Computed values

Compound & Symmetry & Method & Result \\
\hline
Tl2CaNb2O7 & C2/m & r2SCAN+rVV10 & electrons per atom (filled shells, O 2p) 4.9; band centre from the valence band top (filled shells, O 2p) -2.81 eV \\
(H3O)HSO4 & P2_1/c & r2SCAN+rVV10 & electrons per atom (filled shells, H 1s) 0.4; band centre from the valence band top (filled shells, H 1s) -8.00 eV; electrons per atom (filled shells, S 3p) 1.3; band centre from the valence band top (filled shells, S 3p) -6.03 eV; electrons per atom (filled shells, O 2p) 4.9; band centre from the valence band top (filled shells, O 2p) -3.30 eV \\
AgIn4Sn & Fddd & r2SCAN & electrons per atom (filled shells, Ag 4d) 9.8; band centre from the Fermi level (filled shells, Ag 4d) -5.00 eV; electrons per atom (filled shells, In 5s) 1.3; band centre from the Fermi level (filled shells, In 5s) -4.80 eV; electrons per atom (filled shells, In 5p) 1.8; band centre from the Fermi level (filled shells, In 5p) -3.66 eV \\
Na3AgZr2Se6 & C2/m & r2SCAN & electrons per atom (filled shells, Ag 4d) 9.9; band centre from the valence band top (filled shells, Ag 4d) -3.01 eV; electrons per atom (filled shells, Zr 4d) 2.6; electrons per atom (filled shells, Se 4p) 4.9; band centre from the valence band top (filled shells, Se 4p) -2.43 eV \\
KBeMnSe3 & Cmcm & r2SCAN & electrons per atom (filled shells, K 3p) 6.0; band centre from the Fermi level (filled shells, K 3p) -14.37 eV; electrons per atom (filled shells, Mn 3d) 5.3; band centre from the Fermi level (filled shells, Mn 3d) -3.48 eV; electrons per atom (filled shells, Se 4p) 4.7; band centre from the Fermi level (filled shells, Se 4p) -2.90 eV \\
Sr2Rh4Sn3Ge & P-4m2 & r2SCAN & electrons per atom (filled shells, Ge 4s) 1.5; band centre from the Fermi level (filled shells, Ge 4s) -8.74 eV; electrons per atom (filled shells, Ge 4p) 2.8; band centre from the Fermi level (filled shells, Ge 4p) -3.12 eV \\
Y2NiIr & P2_1/m & r2SCAN & electrons per atom (filled shells, Y 4d) 2.0; band centre from the Fermi level (filled shells, Y 4d) -2.34 eV; electrons per atom (filled shells, Ni 3d) 8.9; band centre from the Fermi level (filled shells, Ni 3d) -1.66 eV; electrons per atom (filled shells, Ir 5d) 8.2; band centre from the Fermi level (filled shells, Ir 5d) -2.72 eV \\
Sc2AgGa3 & Pmm2 & r2SCAN & electrons per atom (filled shells, Sc 3d) 1.9; band centre from the Fermi level (filled shells, Sc 3d) -1.80 eV; electrons per atom (filled shells, Ag 4d) 9.7; band centre from the Fermi level (filled shells, Ag 4d) -5.55 eV; electrons per atom (filled shells, Ga 4s) 1.1; band centre from the Fermi level (filled shells, Ga 4s) -6.92 eV \\
C8H9BCuF6N4 & P4/nbm & r2SCAN+rVV10 & electrons per atom (filled shells, Cu 3d) 9.2; band centre from the valence band top (filled shells, Cu 3d) -2.38 eV; electrons per atom (filled shells, B 2p) 0.8; band centre from the valence band top (filled shells, B 2p) -6.75 eV; electrons per atom (filled shells, C 2p) 2.4; band centre from the valence band top (filled shells, C 2p) -5.81 eV \\
Ba4GeI3 & P2/c & r2SCAN+rVV10 & electrons per atom (filled shells, I 5p) 5.7; band centre from the Fermi level (filled shells, I 5p) -5.47 eV \\
Y4TeSe3 & P6_3/mmc & r2SCAN+rVV10 & electrons per atom (filled shells, Y 4d) 2.2; electrons per atom (filled shells, Te 5s) 1.6; band centre from the Fermi level (filled shells, Te 5s) -12.59 eV; electrons per atom (filled shells, Te 5p) 4.5; band centre from the Fermi level (filled shells, Te 5p) -4.21 eV; electrons per atom (filled shells, Se 4p) 4.6 \\
K2AuPO4 & P2_1/m & r2SCAN & electrons per atom (filled shells, O 2p) 5.1; band centre from the valence band top (filled shells, O 2p) -4.29 eV \\
NbNi6Al & P-6m2 & r2SCAN & electrons per atom (filled shells, Nb 4d) 4.4; band centre from the Fermi level (filled shells, Nb 4d) -3.37 eV; electrons per atom (filled shells, Ni 3d) 8.8; band centre from the Fermi level (filled shells, Ni 3d) -2.09 eV; electrons per atom (filled shells, Al 3p) 2.5; band centre from the Fermi level (filled shells, Al 3p) -4.15 eV \\
MgHfRh2 & P4/mmm & r2SCAN & electrons per atom (filled shells, Hf 5d) 2.9; band centre from the Fermi level (filled shells, Hf 5d) -3.34 eV; electrons per atom (filled shells, Rh 4d) 8.5; band centre from the Fermi level (filled shells, Rh 4d) -2.96 eV \\
Na3Co(AsO4)(BO3) & P2_1/m & r2SCAN+U & electrons per atom (filled shells, Co 3d) 7.2; band centre from the valence band top (filled shells, Co 3d) -1.65 eV; electrons per atom (filled shells, B 2p) 1.1; band centre from the valence band top (filled shells, B 2p) -3.55 eV; electrons per atom (filled shells, As 4s) 0.5; band centre from the valence band top (filled shells, As 4s) -8.81 eV \\
V14WMo & Cmmm & r2SCAN & electrons per atom (filled shells, V 3d) 4.0; band centre from the Fermi level (filled shells, V 3d) -1.43 eV; electrons per atom (filled shells, W 5d) 5.2; band centre from the Fermi level (filled shells, W 5d) -2.24 eV; electrons per atom (filled shells, Mo 4d) 5.5; band centre from the Fermi level (filled shells, Mo 4d) -2.20 eV \\
C12H12CdCl2N4 & P-1 & r2SCAN+rVV10 & electrons per atom (filled shells, Cd 4d) 10; band centre from the valence band top (filled shells, Cd 4d) -7.01 eV; electrons per atom (filled shells, C 2p) 2.8; band centre from the valence band top (filled shells, C 2p) -4.74 eV; electrons per atom (filled shells, N 2p) 3.6; band centre from the valence band top (filled shells, N 2p) -5.21 eV \\
FeSb(P2O7)2 & Pna2_1 & r2SCAN+U & electrons per atom (filled shells, P 3p) 1.1; band centre from the valence band top (filled shells, P 3p) -5.55 eV; electrons per atom (filled shells, O 2p) 5.1; band centre from the valence band top (filled shells, O 2p) -3.02 eV \\
In5Pb3 & P4/mmm & r2SCAN & electrons per atom (filled shells, Pb 6p) 2.1; band centre from the Fermi level (filled shells, Pb 6p) -2.78 eV \\
ScNbPd2Sn2 & Pmn21 & r2SCAN & electrons per atom (filled shells, Sc 3d) 1.8; band centre from the valence band top (filled shells, Sc 3d) -1.88 eV; electrons per atom (filled shells, Nb 4d) 4.1; band centre from the valence band top (filled shells, Nb 4d) -2.24 eV; electrons per atom (filled shells, Pd 4d) 9.2; band centre from the valence band top (filled shells, Pd 4d) -4.05 eV \\
MgZr4C3 & R-3m & r2SCAN & electrons per atom (filled shells, Zr 4d) 2.9; electrons per atom (filled shells, C 2p) 3.3; band centre from the Fermi level (filled shells, C 2p) -3.05 eV \\
VPd2Au & Cmcm & r2SCAN & electrons per atom (filled shells, V 3d) 3.7; band centre from the Fermi level (filled shells, V 3d) -1.84 eV; electrons per atom (filled shells, Pd 4d) 9.3; band centre from the Fermi level (filled shells, Pd 4d) -3.13 eV; electrons per atom (filled shells, Au 5d) 9.6; band centre from the Fermi level (filled shells, Au 5d) -5.00 eV \\
PtAg4Au3 & C2/m & r2SCAN & electrons per atom (filled shells, Pt 5d) 9.2; band centre from the Fermi level (filled shells, Pt 5d) -2.46 eV; electrons per atom (filled shells, Ag 4d) 9.9; band centre from the Fermi level (filled shells, Ag 4d) -4.68 eV; electrons per atom (filled shells, Au 5d) 9.8; band centre from the Fermi level (filled shells, Au 5d) -4.36 eV \\
KAgTiBr6 & P-31c & r2SCAN+rVV10 & electrons per atom (filled shells, K 3p) 6.0; band centre from the valence band top (filled shells, K 3p) -12.65 eV; electrons per atom (filled shells, Ag 4d) 9.9; band centre from the valence band top (filled shells, Ag 4d) -1.95 eV; electrons per atom (filled shells, Ti 3d) 2.5; electrons per atom (filled shells, Br 4p) 5.4 \\
AgZn7Al12 & R-3 & r2SCAN & electrons per atom (filled shells, Ag 4d) 9.8; band centre from the Fermi level (filled shells, Ag 4d) -5.69 eV; electrons per atom (filled shells, Zn 3d) 9.9; band centre from the Fermi level (filled shells, Zn 3d) -8.04 eV; electrons per atom (filled shells, Al 3p) 2.4; band centre from the Fermi level (filled shells, Al 3p) -4.37 eV \\
Ba2Si5N8 & Pmn21 & r2SCAN & electrons per atom (filled shells, Ba 5p) 5.9; band centre from the valence band top (filled shells, Ba 5p) -11.67 eV; electrons per atom (filled shells, Si 3p) 1.2; band centre from the valence band top (filled shells, Si 3p) -5.05 eV; electrons per atom (filled shells, N 2p) 4.6; band centre from the valence band top (filled shells, N 2p) -3.29 eV \\
Y4N3F & Cmmm & r2SCAN & electrons per atom (filled shells, Y 4d) 1.6; band centre from the Fermi level (filled shells, Y 4d) -3.37 eV; electrons per atom (filled shells, N 2p) 4.1; band centre from the Fermi level (filled shells, N 2p) -4.01 eV; electrons per atom (filled shells, F 2p) 5.5; band centre from the Fermi level (filled shells, F 2p) -9.77 eV \\
CaCo3B2 & P6/mmm & r2SCAN & electrons per atom (filled shells, Co 3d) 7.9; band centre from the Fermi level (filled shells, Co 3d) -2.04 eV; electrons per atom (filled shells, B 2p) 2.7; band centre from the Fermi level (filled shells, B 2p) -4.05 eV \\
Ca2TeAt2 & P-3m1 & r2SCAN+rVV10 & electrons per atom (filled shells, Te 5s) 1.8; band centre from the valence band top (filled shells, Te 5s) -9.85 eV; electrons per atom (filled shells, Te 5p) 5.4; band centre from the valence band top (filled shells, Te 5p) -1.39 eV; electrons per atom (filled shells, At 6p) 5.6; band centre from the valence band top (filled shells, At 6p) -1.50 eV \\
U4PSe3 & P2/m & r2SCAN & electrons per atom (filled shells, U 6d) 2.5; electrons per atom (filled shells, U 5f) 3.1; band centre from the Fermi level (filled shells, U 5f) -0.78 eV; electrons per atom (filled shells, P 3p) 3.5; band centre from the Fermi level (filled shells, P 3p) -3.24 eV; electrons per atom (filled shells, Se 4p) 4.2 \\
Ta4FeGa & P4/mcc & r2SCAN & electrons per atom (filled shells, Ta 5d) 4.0; band centre from the Fermi level (filled shells, Ta 5d) -2.07 eV; electrons per atom (filled shells, Fe 3d) 6.7; band centre from the Fermi level (filled shells, Fe 3d) -2.54 eV; electrons per atom (filled shells, Ga 4s) 1.0; band centre from the Fermi level (filled shells, Ga 4s) -7.42 eV \\
Nb3Ga2N & P4_132 & r2SCAN & electrons per atom (filled shells, N 2p) 4.0; band centre from the Fermi level (filled shells, N 2p) -5.80 eV \\